First-principles data

| Crystal | Space group | System | Method | Remark | Result |
|---|---|---|---|---|---|
| nickel cadmium phosphide (Ni5CdP) | P4/mmm, tetragonal | - | hybrid DFT (HSE06) | - | calculated band gap 0.0 eV |
| Tl4Nb2S11 | P-1 | - | r2SCAN+rVV10 | - | electron mass 4° off the c-axis 2.6 m_0; electron effective mass at 9° from the normal to the bc plane 5.2 m_0; me* at 14° from the (010) plane normal 13 m_0 |
| calcium lanthanum selenide (CaLa4Se5) | I4/m, tetragonal | - | r2SCAN+rVV10 | - | real dielectric function ε1(633 nm) 0.19; imaginary permittivity ε″ at 633 nm 2.3 |
| HfSi6C3Ge4 | R3m, rhombohedral | - | SOGGA | - | DOS within ~0.4 eV of EF 0.200 states/eV per atom |
| copper mercury indium sulfide (Cu2HgIn2S5) | Cm, monoclinic | Cu antisite on the In site, lattice site 2a (0.79 0 0.81), growth environment most favourable for its incorporation | r2SCAN with HSE06 band edges | further charges may be stable | formation energy for EF in the middle of the band gap 0.59 eV |
| As2SeS2 | P21/c, monoclinic | - | r2SCAN+rVV10 | - | mean vibrational wavenumber of the As sublattice 163 cm⁻¹; mean vibrational wavenumber of the Se sublattice 136 cm⁻¹; mean vibrational wavenumber of the S sublattice 230 cm⁻¹ |
| β-Cs2I4O11 | - | - | DFT (r2SCAN) | - | formation energy relative to the convex hull 0.0 meV/atom; E_coh 2.93 eV per atom; calculated density 4.77 g/cc; formation energy with SOC -0.699 eV per atom |
| sodium indium gallium iodide (NaInGaI3) | P21/m, monoclinic | - | r2SCAN+rVV10 | - | Vzz(Na) -0.182 ×10²¹ V/m²; Na-site field-gradient asymmetry parameter 0.39; abs(CQ) for Na 0.458 MHz; highest NQR transition frequency for Na 0.235 MHz; Vzz(In) -4.35 ×10²¹ V/m²; In-site field-gradient asymmetry parameter 0.77 |
| hafnium selenide (HfSe3) | P21/m, monoclinic | - | r2SCAN+rVV10 | - | √⟨u²⟩ per Cartesian component for Hf at 0 K 0.031 Å; √⟨u²⟩ per Cartesian component for Se at 0 K 0.043 Å |
| intermetallic V5Al2 | C2/m, monoclinic | - | DFT (r2SCAN) | - | normalized volume derivative of the magnetic moment, (V/M)(dM/dV) 4.47; bulk modulus of elasticity 132 GPa |
| AlSr2GeP | P21/m, monoclinic | Ge antisite on the P site | r2SCAN+rVV10 with HSE06 band edges | - | (0/-) defect level above the top of the valence band 0.50 eV; (0/-) defect level below the bottom of the conduction band 0.18 eV |
| rubidium scandium gold antimonide (RbScAu2Sb2) | P-3m1, trigonal | - | r2SCAN+rVV10 | - | D(EF) with spin-orbit interaction 0.25 per eV per atom |